| Compound | Space group | Functional | Result |
|---|---|---|---|
| trigonal MgCd2HgTe4 | P3m1, No. 156 | PET-OMat-S (machine-learned potential) | unit cell volume 288.2 Å³; number of atoms in the cell 8 |
| tetragonal NbP | I4_1md, No. 109 | PET-MAD-S 1.6 (machine-learned potential) | unit cell volume (Z = 4) 127.8 Å³ |
| tetragonal Li2CuNi5 | I4/mmm, No. 139 | PBEsol | unit cell volume (16 atoms) 168.0 Å³ |
| orthorhombic Cu2Si | Immm, No. 71 | rVV10 | cell volume 75.80 Å³; number of atoms in the cell 6 |